Computed values

* half-Heusler NiZnSb: r2SCAN meta-GGA Cv (T = 50 K) 24.3 J/(mol K), Cv (T = 100 K) 51.6 J/(mol K), Cv (T = 200 K) 67.5 J/(mol K), Cv (T = 298 K) 71.4 J/(mol K), Cv (T = 600 K) 74.1 J/(mol K), Cv (T = 1000 K) 74.4 J/(mol K)